We ran r2SCAN+SOC on trigonal K3H2Cl (space group P-3m1) and found that its valence-band spin splitting is 0.00 meV, its VB spin-splitting coefficient α is 0.00 eV Å, its conduction-band spin splitting is 0.00 meV and its coefficient α of the linear-in-k spin splitting in the conduction band is 0.00 eV Å. When orthorhombic PtIr (space group Pmma) is calculated with MACE-MPA-0 (machine-learned potential), the lowest zone-center optical phonon frequency (negative if imaginary) is 52.09 cm⁻¹. We ran r2SCAN+rVV10 on Ni(111) on NbB(111) (CrB structure) (remark: this method failed its lab check) and found that its work of separation W_sep is 4.67 J/m², its W_adh (upper limit 2 × metal surface energy) is 4.67 J/m² and its equilibrium wetting angle θeq is 27 °. We ran DFT (r2SCAN) on monoclinic Hf2BaF10 (space group C2/c) and found that its energy above hull (E_hull) is 12 meV per atom, its E_coh per atom is 5.95 eV/atom, its mass density is 5.75 g/cm^3 and its energy of formation including the spin-orbit interaction is -4.132 eV/atom. We ran r2SCAN+rVV10 on monoclinic Nb3FeSe10 (space group Pm) and found that its product of resistivity and electron mean free path along the least favourable axis is 504 ×10⁻¹⁶ Ω m² and its spin polarization P of the electric current is 18 %. We ran r2SCAN+SOC on tetragonal NiFe8 (space group I4/mmm) and found that its spin-only magnetisation is 2.49 T. We ran ensemble Monte Carlo (on r2SCAN's valleys corrected by HSE06, with an input set by hand) on cubic ordered Cd0.25Zn0.75S (space group P-43m) (bands: hse06, direction: fastest, kelvin: 300, field: 100, length: 50, height: 0.54) (remark: with an input chosen by hand) and found that its average electron velocity over the first 50 nm at 100 kV/cm is 2.16 10⁷ cm/s and its Monte Carlo electron mobility along the field is 490 cm² V⁻¹ s⁻¹. When orthorhombic PdWB (space group Cmcm) is calculated with DFT (r2SCAN), the product of resistivity and electron mean free path along the least favourable axis is 20.9 ×10⁻¹⁶ Ω m².